Simulation summary

crystal & space group & method & remark & highest-frequency Γ mode without LO–TO splitting [cm⁻¹] \\
\hline
Sc2Au2CdCu & I4/mmm & HSE & without LO-TO splitting & 262 \\